Calculated properties

## MgCu2-type ScFe2 (110), top layer a half-occupied layer of Fe, then ScFe
DFT-r2SCAN results
mean specific surface energy: 2.09 J/m²
mean direction-averaged surface stress (tensile positive): 0.6 N/m

## Sr3B6O11(OH)2 [No. 2]
DFT-r2SCAN results
stiffness coefficient c44: 45.8 GPa
stiffness coefficient c55: 52.7 GPa
stiffness coefficient c66: 31.8 GPa
stiffness coefficient c14: 3.3 GPa
stiffness coefficient c15: -9.0 GPa
stiffness coefficient c16: -5.4 GPa